First-principles data

- Nb₃CaO₆ in No. 71, ion: Cu, by: interstitial, directions: 1: a learned potential (on structures that it relaxed and DFT didn't) migration barrier for interstitial Cu along the easiest path, by a learned potential 2.999 eV
- Fe₂DyGe₂ in No. 139: r2SCAN reflectance (450 nm) 42 %, reflectance (550 nm) 46 %, reflectance (633 nm) 51 %, reflectance (650 nm) 52 %
- VHfSi₂ in No. 55: r2SCAN density 7.79 g/cm³, energy above competing phases 84 meV/atom, cohesive energy 5.76 eV/atom, states at Fermi level 0.34 per eV per atom
- Ru₄MoV₅ in No. 123: r2SCAN log moment slope with log volume 4.92, hydrostatic bulk modulus 249 GPa